Calculations on Hf4Se7Te (space group Pm) with PET-OMAD-S+D3(BJ) (machine-learned potential) yield a volume of the conventional unit cell of 276.9 Å³, a number of formula units Z of 1 and a volume per atom of 23.08 Å³.
Calculations on Pb₄SSe₂Te (space group P2/m) with GGA-PBEsol yield a unit cell volume of 231.9 Å³, a number of formula units Z of 1 and a volume per atom of 28.99 Å³.
Calculations on Ca₄TiTa₃N₈ (space group R3̄m) with r²SCAN yield a volume of the conventional unit cell (hexagonal axes, 48 atoms) of 571.7 Å³ and a volume per atom of 11.91 Å³.
Calculations on Cd₂Zn₃S₃Se₂ (space group Imm2) with HSE yield a unit cell volume (20 atoms) of 466.9 Å³.
Calculations on V3C2F (space group P-4m2) with PET-OMat-S (machine-learned potential) yield a unit cell volume of 65.83 Å³ and a number of atoms in the cell of 6.
Calculations on BeCd₃Te₃S (space group Cm) with PET-MAD-S 1.6 (machine-learned potential) yield a unit cell volume of 461.3 Å³ and a number of formula units Z of 2.
With rev-vdW-DF2, we obtain for Pb2TeSe (space group P4/mmm) a unit cell volume (4 atoms) of 128.4 Å³.
Calculations on PtZn₂ (space group Fm3̄m) with DFT-LDA yield a unit-cell volume (12 atoms) of 194.8 Å³.
With HSE, we obtain for MgZr₃Ir₂NiZn₂ (space group Amm2) a cell volume (18 atoms) of 306.9 Å³ and a volume per atom of 17.05 Å³.
With HSE12s, we obtain for rock-salt GaP (space group Fm-3m) a conventional cell volume (8 atoms) of 133.4 Å³.
With r²SCAN+rVV10, we obtain for LuBi₂O₄Br (space group P4/mmm) a cell volume (8 atoms) of 134.2 Å³.
With PET-OMat-S (machine-learned potential), we obtain for AuGa₅Te₈ (space group P4̄2m) a cell volume V of 450.4 Å³ and a number of formula units Z of 1.